Calculated properties

[r2SCAN] Y₄MgAl₃ intermetallic (P4/mmm): density of states at the Fermi level = 0.47 per eV per atom
[HSE06] α-quartz SiO2 (P3221), vacancy of O next to a vacancy of O: net spin moment at charge 0 = 0 μB, net spin moment at charge -1 = 1 μB
[r2SCAN with HSE06 band edges] rhombohedral yttrium oxide fluoride, point defect Hf_Y, in the growth limit that most favours this defect: E_form at the VBM (q = +1) = -4.25 eV
[r2SCAN+U] CsMoF5 (C2/c): mean atoms-in-molecules (AIM) charge on Cs = 0.95 e, mean atoms-in-molecules (AIM) charge on Mo = 2.63 e, mean atoms-in-molecules (AIM) charge on F = -0.72 e
[r2SCAN] La₂CoPN (P2₁/m): mean atoms-in-molecules (AIM) charge on La = 1.58 e, mean atoms-in-molecules (AIM) charge on Co = -0.03 e, mean atoms-in-molecules (AIM) charge on P = -1.46 e, mean atoms-in-molecules (AIM) charge on N = -1.67 e
[r2SCAN] Zr₆CoIn₂ intermetallic (P6̄2m): formation energy per atom = -0.3 eV/atom
[r2SCAN+U+rVV10] PbMnSBr2 (Cmcm): net spin moment = 0.0 μB per atom
[r2SCAN+D3(BJ)] Sb₄Se₃ (R3̄m) (remark: without LO-TO splitting): highest Γ-point phonon frequency = 202 cm⁻¹
[r2SCAN] Sc₄Co₂Pt intermetallic (R3̄m): minimum Sc–Co interatomic distance = 2.67 Å, minimum Sc–Pt interatomic distance = 2.78 Å
[r2SCAN] Hf3PtCu2 (P-3m1): unscreened Drude plasma energy = 3.32 eV, minimum principal-axis bare plasma energy ħω_p,min = 2.93 eV, lowest plasmon energy ħω_pl = 14.48 eV, plasmonic quality factor −ε_1/ε_2 at 633 nm = 0.37, solar absorptivity of the opaque material = 41 %, visible transmittance T_vis at a film thickness of 10 nm = 34 %
[r2SCAN+SOC] lanthanum bismuth nitride (La₂BiN) (P4/nmm), n-type carriers (remark: The undoped crystal's own electrons and holes change the coefficient by 10 μV/K or more up to 10²⁰ per cm³ at 300 K, up to 10²⁰ at 600 K and up to 10²⁰ at 900 K, and the second set's often at heavier doping and lower temperature too. Those values, of which some even have their sign reversed, hang on the overlap, and on giving electrons and holes the same relaxation time. r2SCAN can close a real gap): peak thermoelectric power factor per relaxation time at 300 K = 3.1 ×10¹⁰ W/(m K² s), peak thermoelectric power factor per relaxation time at 600 K = 9.2 ×10¹⁰ W/(m K² s), peak thermoelectric power factor per relaxation time at 900 K = 18 ×10¹⁰ W/(m K² s)
[r2SCAN] Sc₂GeO₅ (001) surface (C2/c), top layer GeO, then Sc: specific surface energy = 1.4 J/m²
[r2SCAN+rVV10] C12H19NOZn (P-1): calculated smallest direct gap = 2.58 eV
[r2SCAN+SOC] C₁₀H₁₅N₃O₂ (P2/c): spin splitting ΔE_VB = 0.00 meV, linear spin-splitting coefficient for holes = 0.00 eV Å, conduction-band spin splitting Δ_c = 0.00 meV, spin-splitting coefficient α_CB = 0.00 eV Å
[HSE06+SOC] calcium zirconium oxide (Ca₂Zr₇O₁₆) (R3̄), valence-band holes: S at carrier concentration 1e+18 cm⁻³ and T = 600 K = 721 μV/K, S at carrier concentration 1e+19 cm⁻³ and T = 600 K = 523 μV/K, S at carrier concentration 1e+20 cm⁻³ and T = 600 K = 324 μV/K, S at carrier concentration 1e+21 cm⁻³ and T = 600 K = 128 μV/K
[r2SCAN] Lu₆Zn₂₃ intermetallic (Fm3̄m): density of states at the Fermi level = 0.28 per eV per atom